When Sr2Ca3N10 (space group I4/mmm) is calculated with r²SCAN, the unit-cell volume is 411.9 Å³, the number of formula units Z is 2 and the volume per atom is 13.73 Å³.

We ran r²SCAN on Zr6Fe5Co (space group No. 71) and found that its unit cell volume is 388.3 Å³, its number of atoms in the cell is 24 and its volume per atom is 16.18 Å³.

We ran r²SCAN on CsFe2(PO4)2 (space group No. 121) and found that its unit cell volume is 1032 Å³, its number of formula units Z is 4 and its volume per atom is 19.85 Å³.

We ran r²SCANh on Cs2NaBiCl6 (space group Fm-3m) and found that its unit cell volume is 1286 Å³, its number of atoms in the cell is 40 and its volume per atom is 32.15 Å³.

When Cd2HgS3 (space group No. 36) is calculated with Stillinger-Weber (force field), the unit cell volume is 598.4 Å³ and the number of formula units Z is 4.

We ran HSE on CuAlAs4 (space group No. 7) and found that its volume of the unit cell is 274.1 Å³ and its number of formula units Z is 2.

When Zr8N5 (space group P-4m2) is calculated with r²SCAN, the unit cell volume is 194.6 Å³, the number of atoms in the cell is 13 and the volume per atom is 14.97 Å³.

When yttrium oxysulfide (space group No. 62) is calculated with r²SCAN, the volume of the conventional unit cell is 327.6 Å³ and the number of formula units Z is 4.

We ran r²SCAN on Zr2FeCo5B2 (space group No. 127) and found that its unit cell volume (Z = 2) is 229.6 Å³.

We ran mBEEF on NaCuF2 (space group R-3m) and found that its cell volume V (hexagonal axes) is 172.6 Å³ and its number of atoms in the cell is 12.

We ran r²SCAN on CaMgGe2S6 (space group No. 15) and found that its unit cell volume is 907.6 Å³, its number of atoms in the cell is 40 and its volume per atom is 22.69 Å³.

When Ti4Nb3Al (space group No. 123) is calculated with r²SCAN, the cell volume V is 137.8 Å³ and the number of atoms in the cell is 8.